r²SCAN+rVV10 run on RbGe₄Nb₁₆Te₁₆ (Pm, #6) finished: total magnetic moment = 0.00 μB/formula unit
r2SCAN run on intermetallic ZrNi₃Be₂ (P6/mmm, #191) finished: magnetic moment = 0.00 μB per formula unit